Computed values

orthorhombic Bi₂O₅Si (Cmc2₁), substitutional N impurity at the O site (N_O), 4a (0, 0.48, 0.7) | HSE06 | charge-state transition level (2+/3+) referenced to the VBM: 0.11 eV | charge-state transition level (2+/3+) under the CBM: 3.91 eV | charge-state transition level (1-/0) referenced to the VBM: 1.32 eV | charge-state transition level (1-/0) under the CBM: 2.70 eV
La2Ag2O5 (C2/m), at 8 GPa | PBEsol | density of states within about 0.2 eV of the Fermi energy: 0.277 states/eV per atom
Ca₂SiSr (P4/mmm) | HSE06 | elastic stiffness constant C33: 38.44 GPa | elastic stiffness constant C44: 15.75 GPa | ν_H: 0.222 | speed of sound (longitudinal, polycrystalline): 4.349 km s⁻¹ | polycrystalline transverse sound velocity: 2.599 km s⁻¹ | θ_D^el: 262.3 K
Sr4CaO5 (I4/m), (110) surface, 16.9 Å film | vdW-DF | surface ionisation energy: 3.00 eV
Ba₄Te₃ (R-3m) | r²SCAN+rVV10 | elastic tensor component C11: 37.1 GPa | elastic tensor component C12: 15.9 GPa | elastic tensor component C13: 15.4 GPa | elastic tensor component C33: 38.6 GPa | elastic tensor component C44: 7.7 GPa | elastic tensor component C14: -1.2 GPa
AuCuSn₂U₂ (P-3m1), (2+2) SL | MACE-MPA-0 (machine-learned potential) | formation energy: -0.11 eV atom⁻¹
ordered CdTe₀.₅Se₀.₅ (P-4m2) | r²SCAN+rVV10 | electron eff. mass (ab plane): 0.10 mₑ | conduction-band effective mass along c: 0.098 mₑ
3R-AlCuO₂, Al–Cu antisite pair, charge: 0 | r²SCAN | antisite pair formation energy (nearby sites): 5.22 eV
Ba₂IrNi₂ (R-3m) | r²SCAN+rVV10 | average interband contribution to Im(ε) in the 800–2500 nm range: 22
C₂NTi₆(110) surface (P4₂/mnm) | r²SCAN | E_vac − E_F: 3.51 eV
GeNi₂O₄ (Fd-3m) | r²SCAN+rVV10 | V/N: 9.8 Å³/atom
NiSeY₂ (Cmcm) | r²SCAN | DOS at E_F: 0.76 per eV per atom
amorphous Sb27Se38Te35 | r²SCAN+rVV10 (remark: a learned potential made the glass) | material density: 5.46 g/cm^3
F₆MnRb₂Sb (I4/mmm) | HSE06 | calculated energy gap: 2.19 eV
Na24Er7YBr48 (P-1) | r²SCAN+rVV10 | bulk modulus B_0: 22 GPa
Ag₆SnZn₆ (Immm) | r²SCAN | N(E_F) with SOC: 0.25 per eV per atom